Q: What does r2SCAN give for tetragonal BiSn4In5 [P4/mmm]?
A: The stiffness coefficient c11 is 56.6 GPa, the stiffness coefficient c12 is 44.0 GPa, the stiffness coefficient c13 is 42.4 GPa, the stiffness coefficient c33 is 50.3 GPa, the stiffness coefficient c44 is 13.3 GPa and the stiffness coefficient c66 is 2.0 GPa.